SevenNet-0 (machine-learned potential) run on IrRu5 (No. 65) finished: unit cell volume (12 atoms) = 168.7 Å³
PET-MAD-S 1.6 (machine-learned potential) run on Hf6C5 (No. 12) finished: unit cell volume = 299.3 Å³, number of formula units Z = 2
BLYP run on Ag2GaVTe4 (No. 82) finished: unit cell volume (16 atoms) = 536.4 Å³
PBEsol run on rhombohedral Ba2BiSbO6 finished: unit cell volume (hexagonal axes) = 466.5 Å³, number of atoms in the cell = 30
r2SCAN run on SrPt2As2 (No. 129) finished: unit cell volume (Z = 2) = 200.3 Å³, volume per atom = 20.03 Å³
MACE-MPA-0 (machine-learned potential) run on CaRh2GaGe (No. 107) finished: unit cell volume (10 atoms) = 185.8 Å³
r2SCAN run on Li3TaO4 (No. 139) finished: unit cell volume (16 atoms) = 142.4 Å³
LDA run on TiWCoPt (No. 47) finished: unit cell volume = 53.92 Å³, number of atoms in the cell = 4
HSE06 run on YCuSn (No. 186) finished: unit cell volume (Z = 2) = 129.8 Å³
LDA run on cubic CaTiO3 (No. 221) finished: unit cell volume (5 atoms) = 55.27 Å³
LDA run on In2GaAl3As6 (No. 12) finished: unit cell volume (24 atoms) = 465.7 Å³
r2SCAN run on SrCoGa4 (No. 51) finished: unit cell volume = 221.0 Å³, number of formula units Z = 2, volume per atom = 18.42 Å³